Calculated properties

- Sr5Ru3 [R-3m]: r2SCAN unit cell volume (hexagonal axes) 1797 Å³, number of formula units Z 6
- C28H32CdO9 [C2]: r²SCAN+D3(BJ) (remark: doubtful: the cell isn't fully relaxed) volume of the unit cell 1271 Å³, number of atoms in the cell 140